Calculated properties

Within r²SCAN+rVV10, PtTeS/MoSTe bilayer (remark: unreliable, as it has next to no gap) is found to have a binding energy per unit area of 18.94 meV/Å² and a separation between the two sheets of 3.495 Å.

Tl2CuI2F2 in P-1 was studied in r²SCAN+rVV10, where its electron effective mass m* equals 3.00 m_0.

MgTi3Zn4 intermetallic in Pmmm was studied in DFT (r2SCAN), where its single-crystal elastic constant C44 equals 21.4 GPa, its single-crystal elastic constant C55 equals 91.3 GPa and its single-crystal elastic constant C66 equals 103 GPa.

Within PET-OMat-S+D3(BJ) (machine-learned potential), In4PbGe3Te4 in Pm (+0.75% biaxial strain in the (001) plane) is found to have a strain energy per atom of 0.833 meV per atom and a mean biaxial stress (tension positive) of 0.531 GPa.